- Ba$_{5}$BiPO$_{2}$ [Cm]: MACE-MPA-0 (machine-learned potential) unit cell volume (Z = 2) 602.5 Å³
- Re3Be2Al [P4/mmm]: r2SCAN unit cell volume 74.10 Å³, number of atoms in the cell 6, volume per atom 12.35 Å³